compound	space group	method	result
BaTi<sub>5</sub>Al<sub>3</sub> intermetallic	P2<sub>1</sub>/c, no. 14	r²SCAN	unit cell volume (72 atoms) 1590 Å³
Y<sub>2</sub>Ni<sub>8</sub>InSnAl<sub>4</sub>	C2/m, no. 12	HSE06	unit cell volume 492.8 Å³; number of formula units Z 2; volume per atom 15.40 Å³
MgCdS<sub>2</sub> (magnesium cadmium sulfide)	P-4m2, no. 115	PBEsol+D3(BJ)	unit cell volume 93.08 Å³; number of formula units Z 1; volume per atom 23.27 Å³
K2NiF4-type strontium orthostannate	I4/mmm, no. 139	rigid-ion Morse (force field)	unit cell volume 210.4 Å³; number of formula units Z 2; volume per atom 15.03 Å³
Mg3Ga3Si2TaO14	P321	GGA-PBEsol	unit cell volume 253.5 Å³; number of atoms in the cell 23
La<sub>2</sub>AgF<sub>8</sub> (lanthanum silver fluoride)	C2/m, no. 12	r²SCAN	unit cell volume 365.7 Å³; number of atoms in the cell 22
NdCo3NiC	P6/mmm	GGA-PBE	unit cell volume 148.9 Å³; number of atoms in the cell 12
B20 PtAl	-	HSEsol	unit cell volume (8 atoms) 113.6 Å³